DFT results

| Crystal | Symmetry | System | Theory | Result |
|---|---|---|---|---|
| perovskite BaHfS3 | - | electrons as charge carriers | r2SCAN + SOC | maximum PF/τ at 300 K 17 ×10¹⁰ W/(m K² s); maximum PF/τ at 600 K 45 ×10¹⁰ W/(m K² s); maximum PF/τ at 900 K 72 ×10¹⁰ W/(m K² s) |
| Na2FeRuO6 | P21/c | - | r2SCAN+U | average volume per atom 10.7 Å^3/atom |